Compound  Functional  Minimum atom–atom distance between film and substrate [Å]
I41md NbP(001) on Fm-3m Cs2PbCl6(100)  r²SCAN+rVV10  2.50